First-principles data

TbAgTe$_2$ in P$\bar{4}$2$_1$m, No. 113 was studied in LDA (remark: not the ground state), where its net magnetic moment equals 6.03 μB per formula unit.
MoNi$_{15}$Si$_{24}$ in P3m1, No. 156 was studied in r²SCAN, where its total spin moment equals 0.00 μB/formula unit.
Dy3BiO3 in C2/m was studied in r²SCAN+rVV10 (remark: 4f moments left out), where its magnetic moment equals 0.00 μB per formula unit.
Li$_4$AlTcO$_6$ in C2, No. 5 was studied in r²SCAN, where its magnetic moment equals 2.00 μB/formula unit.
SiB2O5 in P212121 was studied in r²SCAN, where its total spin moment per formula unit equals 0.00 μB.
SrLaNiO$_4$ in Cmcm, No. 63 was studied in r²SCAN, where its total magnetic moment per formula unit equals 0.00 μ_B.
CoMn in P-3m1 was studied in GGA-PBEsol (remark: doubtful), where its total spin moment per formula unit equals 0.00 μB.
Within r²SCAN+rVV10, AgCd2InS4 in Cm is found to have a net moment of 0.00 μB/formula unit.
Within r²SCAN, PaGeTe in I4/mmm, No. 139 (remark: the magnetic order is undecided) is found to have a magnetic moment of 0.00 μB per formula unit.
Within r²SCAN, BaAg$_2$Ge$_2$ in I4/mmm, No. 139 is found to have a net moment of 0.00 μB/formula unit.
Within r²SCAN+U+rVV10, CaMo$_2$O$_4$ in Fd$\bar{3}$m, No. 227 is found to have a total magnetic moment of 0.00 μB per formula unit.
Within PBE+U, Li$_4$ScCo$_3$O$_8$ in R$\bar{3}$m, No. 166 is found to have a magnetic moment of 0.00 μB per formula unit.
Within r²SCAN, Cr$_5$Ir in P4/mmm, No. 123 (remark: doubtful) is found to have a total magnetic moment of 3.04 μB per formula unit.
Na3Cu2IrO6 in C2/m was studied in r²SCAN, where its magnetic moment equals 0.00 μB per formula unit.
Ba$_4$Zr$_{15}$N$_{20}$ in P$\bar{1}$, No. 2 was studied in r²SCAN, where its magnetic moment equals 0.00 μB/formula unit.
Within LDA+U, barium hypomanganate (Ba$_3$Mn$_2$O$_8$) in R$\bar{3}$m, No. 166 (remark: other calculations of this phase find no net moment) is found to have a net magnetic moment of 4.00 μB/formula unit.
Within WC, delafossite copper(I) chromite (remark: not the ground state) is found to have a magnetic moment of 3.0 μB per formula unit.
Hf$_2$WTiO$_8$ in Imm2, No. 44 was studied in GGA-PBEsol (remark: another spin order may be lower), where its total magnetic moment equals 1.99 μB/formula unit.
Within BEEF-vdW, Co3PdN in Pm-3m is found to have a total spin moment of 5.25 μB per formula unit.
Within r²SCAN, Sc$_6$Ti$_{20}$WC$_{26}$ in Imm2, No. 44 (remark: the magnetic order is undecided) is found to have a magnetic moment of 1.01 μB/formula unit.
Within r²SCAN, Li$_2$WReN$_4$ in Pmma, No. 51 is found to have a net moment per formula unit of 0.00 μB.
Ca$_2$FeAgO$_6$ in R$\bar{3}$, No. 148 was studied in r²SCAN (remark: another spin order may be lower), where its net magnetic moment equals 3.85 μB per formula unit.
Within r²SCAN, TiCo3Al2 in P4/mmm (remark: another spin order may be lower) is found to have a magnetic moment per formula unit of 1.30 μB.
Within r²SCAN+rVV10, Lu$_2$MgRh in Fm$\bar{3}$m, No. 225 is found to have a net moment of 0.00 μB/formula unit.
Within r²SCAN+rVV10, Ca$_6$P$_3$O in Cmc2$_1$, No. 36 is found to have a magnetic moment of 0.76 μB/formula unit.
Cs$_2$LiScAs$_2$ in P$\bar{4}$m2, No. 115 was studied in r²SCAN+rVV10, where its net moment per formula unit equals 0.00 μB.
Cu$_4$CrMn$_3$O$_8$ in R$\bar{3}$m, No. 166 was studied in PBE+U (remark: another spin order may be lower), where its magnetic moment per formula unit equals 14.99 μB.
K2HfF6 in C2/c was studied in r²SCAN+rVV10, where its net magnetic moment equals 0.00 μB/formula unit.
PbTiO$_4$ in I4$_1$md, No. 109 was studied in HSE, where its total spin moment equals 0.00 μB per formula unit.
Within GGA-PBE, Sr2AlTaO6 in R-3 is found to have a magnetic moment of 0.00 μB per formula unit.
Bi$_2$RuFeO$_6$ in C2/m, No. 12 was studied in HSE03 (remark: another spin order may be lower), where its net moment per formula unit equals 6.04 μB.
MgZnSi$_2$O$_6$ in Pbcn, No. 60 was studied in r²SCAN, where its net moment equals 0.00 μB/formula unit.